Calculated properties

* AlCrW2O8 (P2/c): HSE06 optical dielectric constant 6.02, optical index n 2.45, Δn 0.209, electronic zero-frequency reflectivity R(0) 0.177, electronic polarizability volume 18.4 Å³ per formula unit
* Zn4KSb3O12 (R3): r2SCAN Froehlich coupling parameter of the electron polaron 1.35, polaron binding energy for electrons 85 meV, m*_pol (electron) 0.37 m0, hole polaron coupling constant (Froehlich alpha) 7.94, averaged LO-phonon energy ELO 62 meV
* SnCu4Li3O8 (C2/m): HSE06 calculated band gap Eg 0.00 eV
* RuK4N6O12 (R-3), neutral V_N defect, simulation box of 46 atoms: HSE06 calculated widest band gap in the vicinity of the Fermi level 3.048 eV, calculated gap between the highest occupied and lowest unoccupied levels 3.048 eV, total spin moment per cell 1 μ_B, largest atomic spin magnetic moment 0.343 μ_B
* RhPdLiF6 (P-31c): r2SCAN electric field gradient Vzz at Li -0.038 ×10²¹ V/m², Li quadrupolar asymmetry parameter ηQ 0.00, magnitude of e²qQ/h at the Li site 0.037 MHz, max. NQR freq. (Li) 0.019 MHz, electric field gradient Vzz at Rh -2.50 ×10²¹ V/m², Rh quadrupolar asymmetry parameter ηQ 0.00
* ZnRu5Sc6 (Immm): r2SCAN scandium 3d density of states at the Fermi energy per eV per scandium atom 0.43, ruthenium 4d density of states at the Fermi energy per eV per ruthenium atom 0.32, zinc 3d density of states at the Fermi energy per eV per zinc atom 0.011
* UInCl6 (R-3): HSE06 magnitude of the largest U magnetic moment within atomic spheres 1.08 μ_B
* Cu2BaSiSe3S (P1): r2SCAN+rVV10 electric field gradient Vzz at Ba 5.45 ×10²¹ V/m², Ba quadrupolar asymmetry parameter ηQ 0.47, magnitude of e²qQ/h at the Ba site 31.1 MHz, max. NQR freq. (Ba) 16.1 MHz, electric field gradient Vzz at Si -1.19 ×10²¹ V/m², Si quadrupolar asymmetry parameter ηQ 0.29